First-principles data

1. In3Al5P6Sb2 (Cm), neutral Cu interstitial, 48-atom cell: hybrid DFT (HSE06) (remark: doubtful: a label or description may not fit the structure that was computed) average DOS within approximately ±0.4 eV of the Fermi level 0.049 states/eV per atom
2. tetragonal Y$_{2}$RhAl$_{8}$ (P4/mmm), Zn dopant on an Al site (site 3 of 3), 12.5% Zn: DFT (r2SCAN) average DOS within approximately ±0.4 eV of the Fermi level 0.277 states/eV per atom